Computed values

orthorhombic ordered Cu2Zn0.5Cd0.5GeSe4 (Amm2, #38); PBEsol; volume of the unit cell (32 atoms) 703.9 Å³; volume per atom 22.00 Å³
cubic MgHg3Te4 (P-43m, #215); r2SCAN+rVV10; volume of the unit cell 275.1 Å³; number of formula units Z 1
trigonal Pt2NiCuAl6 (P3m1, #156); SevenNet-0 (machine-learned potential); volume of the unit cell 154.1 Å³; number of atoms in the cell 10
trigonal CsLaSnF6 (P321, #150); PET-MAD-S 1.6 (machine-learned potential); volume of the unit cell (18 atoms) 315.4 Å³
Ba3AgHgSb3 (P-6); r2SCAN; volume of the unit cell (8 atoms) 288.1 Å³
HfTaN (P-3m1); r2SCAN; volume of the unit cell (Z = 2) 85.80 Å³; volume per atom 14.30 Å³
cubic ScN; LDA; volume of the unit cell (8 atoms) 86.83 Å³
Cs2AgSbBr6 (P4/mmm); PET-OMat-S (machine-learned potential); volume of the unit cell (10 atoms) 377.3 Å³
monoclinic ScGa3N4 (Pm, #6); GFN1-xTB (tight binding); volume of the unit cell 95.57 Å³; number of formula units Z 1; volume per atom 11.95 Å³
Rb8Na4BiAs3 (Imm2); MACE-MPA-0 (machine-learned potential); volume of the unit cell (Z = 2) 1272 Å³
gamma-CuCl; PET-OMAD-S (machine-learned potential); volume of the unit cell 147.8 Å³; number of atoms in the cell 8; volume per atom 18.48 Å³
tetragonal Au4MnTe4 (I-42m, #121); PBEsol; volume of the unit cell 477.8 Å³; number of formula units Z 2
hexagonal AcB6 (P-6m2, #187); r2SCAN; volume of the unit cell (Z = 3) 264.0 Å³
monoclinic BiSb (P2/m, #10); MS2; volume of the unit cell (12 atoms) 384.8 Å³
cubic CrAu3 (Pm-3m, #221); rSCAN; volume of the unit cell 68.50 Å³; number of formula units Z 1; volume per atom 17.12 Å³
KSn2(PO4)3 (R-3c); r2SCAN; volume of the unit cell (hexagonal axes, 108 atoms) 1499 Å³
tetragonal Ba8ScHf3Ta4O24 (P4/mmm, #123); r2SCAN; volume of the unit cell 564.0 Å³; number of atoms in the cell 40
cubic ScNi3Cu2 (P213, #198); r2SCAN; volume of the unit cell (24 atoms) 299.0 Å³
hexagonal NaBaP (P-62m, #189); PBE+D3 (remark: doubtful: the cell isn't fully relaxed); volume of the unit cell 256.0 Å³; number of atoms in the cell 9
rhombohedral K4NaAs2 (R-3m, #166); r2SCAN+rVV10; volume of the unit cell (hexagonal axes, Z = 3) 848.0 Å³
MoSTe (P-3m1); LDA; volume of the unit cell 121.2 Å³; number of atoms in the cell 6; volume per atom 20.20 Å³
monoclinic Pr3CoGe3 (C2/m, #12); PBE; volume of the unit cell (28 atoms) 651.8 Å³
Mo4S3Te5 (Cm); r2SCAN+rVV10; volume of the unit cell 548.0 Å³; number of formula units Z 2
rhombohedral NaAlHf2O6 (R3, #146); LDA; volume of the unit cell (hexagonal axes, Z = 3) 327.9 Å³; volume per atom 10.93 Å³
monoclinic ordered Cs0.75Rb0.25NiO2 (Cm, #8); r2SCAN; volume of the unit cell (32 atoms) 588.5 Å³
Sr4PdAg (C2/c); r2SCAN; volume of the unit cell (24 atoms) 889.0 Å³
CoCrVO7 (P1); r2SCAN+U; volume of the unit cell 132.3 Å³; number of atoms in the cell 10
monoclinic KH2N (Cm, #8); HSE06; volume of the unit cell (Z = 2) 114.0 Å³
tetragonal KCuZnTe2 (I-4m2, #119); r2SCAN+rVV10; volume of the unit cell (10 atoms) 265.4 Å³
trigonal TiAgAl3 (P3m1, #156); MS-PBEl; volume of the unit cell 90.79 Å³; number of atoms in the cell 5; volume per atom 18.16 Å³
tetragonal Ba(BF4)2 (P422, #89); r2SCAN; volume of the unit cell (11 atoms) 165.4 Å³; volume per atom 15.04 Å³
orthorhombic K2MnGe2O6 (C2221, #20); PBE+U; volume of the unit cell (44 atoms) 743.2 Å³